Calculated properties

crystal	space group	theory	volume [A^3/atom]
C11H10O4	P-1	r²SCAN+rVV10	9.1
In3S6Sb	P21/m	SevenNet-l3i5+D3(BJ) (machine-learned potential)	22.9